Calculated properties

With r2SCAN+rVV10, we obtain for C6H4CuN4O2 (P21/c, #14) a volume of the conventional unit cell (Z = 4) of 703.1 Å³ and a volume per atom of 10.34 Å³.
With LAK, we obtain for ScTaP2 (R-3m) a volume of the conventional unit cell (hexagonal axes, Z = 3) of 209.6 Å³ and a volume per atom of 17.46 Å³.
With GGA-PBE, we obtain for hexagonal perovskite BaNiO3 a volume of the conventional unit cell (10 atoms) of 136.1 Å³.
With rVV10, we obtain for CdI2 (R-3m) a volume of the conventional unit cell (hexagonal axes, Z = 6) of 657.8 Å³.
Calculations on Pd5 Se2 (C2/c, #15) with r²SCAN yield a volume of the conventional unit cell of 460.0 Å³ and a number of formula units Z of 4.
With r²SCAN, we obtain for K1 La2 Na1 O8 V2 (P21/m, #11) a volume of the conventional unit cell of 416.1 Å³ and a number of formula units Z of 2.
With GGA-PBE, we obtain for Hf1 N2 Ta1 (P63/mmc, #194) a volume of the conventional unit cell (Z = 2) of 89.68 Å³.
With SevenNet-0 (machine-learned potential), we obtain for Ge1 Ni2 Si1 (Pmc21, #26) a volume of the conventional unit cell of 103.4 Å³ and a number of formula units Z of 2.
With GGA-PBE, we obtain for Hf2Ni2Sn (P4/mbm) a volume of the conventional unit cell of 169.9 Å³, a number of formula units Z of 2 and a volume per atom of 16.99 Å³.
With SevenNet-0+D3(BJ) (machine-learned potential), we obtain for YTaO4 (P21) a volume of the conventional unit cell (12 atoms) of 144.0 Å³.
With r2SCAN+rVV10, we obtain for In2 P4 Sr3 (C2/c, #15) a volume of the conventional unit cell of 969.1 Å³, a number of atoms in the cell of 36 and a volume per atom of 26.92 Å³.
With BEEF-vdW, we obtain for L12 ScRh3 a volume of the conventional unit cell of 61.40 Å³, a number of formula units Z of 1 and a volume per atom of 15.35 Å³.